Computed values

compound & space group & theory & remark & magnetic moment [μB per formula unit] \\
\hline
TiRhCoGe & R3m, no. 160 & MS1 & - & 0.00 \\
Zr$_{2}$V$_{3}$Ni & R$\bar{3}$m, no. 166 & r2SCAN & - & 0.00 \\
TeO3 & Cmcm & r²SCAN+rVV10 & - & 0.00 \\
FeCoPtNi & Pmmm, no. 47 & MS2 & - & 5.90 \\
Ac$_{3}$Al$_{2}$CrO$_{9}$ & P$\bar{3}$m1, no. 164 & r²SCAN+U & - & 0.00 \\
Sn$_{2}$VO$_{5}$ & P2$_{1}$/c, no. 14 & r²SCAN+U+rVV10 & the magnetic order is undecided & 1.00 \\
Sc$_{2}$PuI$_{6}$ & C2/m, no. 12 & r²SCAN+rVV10 & - & 0.00 \\
Li$_{7}$TaO$_{6}$ & R3, no. 146 & r2SCAN & - & 0.00 \\
SbAsOSe$_{2}$ & P2$_{1}$/c, no. 14 & r²SCAN+D4 & - & 0.00 \\
Hg$_{2}$Cd$_{2}$TeS$_{3}$ & C2, no. 5 & r²SCAN+rVV10 & - & 0.00 \\
AgTe3 & Im-3m & HSEsol & - & 0.00 \\
CsFe(CO$_{3}$)$_{2}$ & P$\bar{3}$, no. 147 & r2SCAN & - & 0.00 \\
triclinic RbNbO$_{3}$ & - & r2SCAN & - & 0.00 \\
Ti$_{3}$O$_{5}$ & C2/m, no. 12 & r²SCAN+rVV10 & - & 0.75 \\
Mg$_{2}$O(SO$_{4}$) & I4$_{1}$/amd, no. 141 & r²SCAN+U+rVV10 & - & 0.00 \\
Sc$_{3}$Mg$_{2}$In$_{3}$ & Immm, no. 71 & r2SCAN & - & 0.00 \\
4H-SnSe$_{2}$ & - & optB86b-vdW & - & 0.00 \\
LiCaAsO$_{4}$ & I$\bar{4}$, no. 82 & r2SCAN & - & 0.00 \\
RbMnPaS$_{3}$ & Cmcm, no. 63 & r²SCAN+rVV10 & - & 3.0 \\
CoGaGe & P4/nmm & HSE06 & other calculations of this phase find no net moment & 0.83 \\
La$_{2}$Co$_{4}$Sb$_{3}$As & Amm2, no. 38 & PBEsol & another spin order may be lower & 3.25 \\
Tl$_{2}$AlF$_{5}$ & Cmcm, no. 63 & r2SCAN & - & 0.00 \\
rutile MoO$_{2}$ & - & TM & - & 2.00 \\
CoCu$_{3}$ & I4/mmm, no. 139 & v2-sregTM & another spin order may be lower & 1.55 \\